Computed values

crystal; space group; method; remark; result
marcasite-type CuSe2(010) contact on rhombohedral InF3(01-12); -; r²SCAN+rVV10 with HSE06 band edges; this method failed a lab check: a barrier's change between two metals on one substrate; "n-type SBH 1.23 eV; p-type SBH 5.21 eV"
YRh2Ga2; #139; DFT (r2SCAN); -; "elastic constant C11 180 GPa; elastic constant C12 109 GPa; elastic constant C13 101 GPa; elastic constant C33 185 GPa; elastic constant C44 41.7 GPa; elastic constant C66 78.3 GPa"